First-principles data

When Cs2SO4 (Pnma) is calculated with HSE06+D3, the highest phonon at Γ with LO-TO splitting is 1190 cm⁻¹.